1. orthorhombic CaPdPt2O6 (Cmmm): DFT-r2SCAN 4d orbital population per Pd atom (occupied states) 8.5, centroid of the occupied Pd 4d PDOS (E_VBM = 0) -2.56 eV, 5d orbital population per Pt atom (occupied states) 7.6, centroid of the occupied Pt 5d PDOS (E_VBM = 0) -4.22 eV, 2p orbital population per O atom (occupied states) 4.9, centroid of the occupied O 2p PDOS (E_VBM = 0) -4.46 eV
2. LTO Nd2NiO4: r2SCAN+U G-modulus 74.5 GPa, Young's modulus 193 GPa, Poisson's ratio (μ) 0.29, ρ_calc 7.44 g/cm3, bulk modulus B 153 GPa, universal anisotropy index A^U 0.32
3. tetragonal ScHf2TiGe2 (P-4m2): DFT-r2SCAN cell volume per atom 18.7 Å³ per atom
4. monoclinic MgSn(PO4)2 (C2/m): DFT-r2SCAN low-frequency dielectric constant 7.9